Calculated properties

Formula & Symmetry & Functional & Remark & Result \\
\hline
MnCrIr$_{6}$ & P-6m2 & LDA & - & total spin moment per formula unit 2.20 μB \\
Ra$_{2}$Sn & Pnma & r²SCAN & - & net moment 0.00 μB per formula unit \\
AuRhF6 & R-3 & r²SCAN & - & total spin moment per formula unit 2.0 μB \\
Pu$_{2}$Cu$_{7}$ & R-3m & r²SCAN & - & net magnetic moment per formula unit 11.93 μB \\
Ni$_{2}$PdTe$_{4}$ & Fd-3m & GGA-PBEsol & - & magnetic moment 0.00 μB per formula unit \\
MnFe$_{2}$Co$_{3}$ & P4/mmm & GGA-PBEsol & - & net moment 13.56 μB/formula unit \\
SrCaAgF$_{5}$ & Cmcm & r²SCAN & - & net magnetic moment 0.00 μB/formula unit \\
Li$_{2}$CrW$_{2}$O$_{8}$ & P-1 & r2SCAN+U & the magnetic order is undecided & magnetic moment per formula unit 4.00 μB \\